{"formula": "tetragonal SrPbZn₂F₈ (strontium lead zinc fluoride)", "sg": "I4̄, no. 82", "xc": "r2SCAN meta-GGA", "energy above the hull (EAH) [meV per atom]": 23, "cohesive energy of the solid [eV/atom]": 4.19, "calculated density [g cm⁻³]": 5.46, "ΔHf (incl. SOC) [eV/atom]": -2.943}
{"formula": "orthorhombic CsNiInF₆ (cesium nickel indium fluoride)", "sg": "Imma, no. 74", "xc": "r²SCAN+U", "energy above the hull (EAH) [meV per atom]": 0.0, "calculated density [g cm⁻³]": 4.57}
{"formula": "monoclinic Rb₂Tm₂NpSe₆ (rubidium thulium neptunium selenide)", "sg": "C2/m, no. 12", "xc": "r²SCAN+rVV10", "remark": "4f levels left out", "energy above the hull (EAH) [meV per atom]": 8, "calculated density [g cm⁻³]": 5.77, "M_tot (excl. 4f) [μB per formula unit]": 0.00}
{"formula": "rhombohedral Ac₂AgUS₆ (actinium silver uranium sulfide)", "sg": "R3, no. 146", "xc": "r²SCAN+rVV10", "energy above the hull (EAH) [meV per atom]": 88, "cohesive energy of the solid [eV/atom]": 5.34, "calculated density [g cm⁻³]": 6.38, "ΔHf (incl. SOC) [eV/atom]": -1.818}